## K2Fe3(P2O7)2·2H2O (space group P21/c, #14)
r2SCAN+U results
V_zz at the K nucleus: 0.96 ×10²¹ V/m²
η of the EFG at K: 0.52
K NQCC (absolute value): 1.41 MHz
position of the highest-frequency peak in the potassium NQR spectrum: 0.734 MHz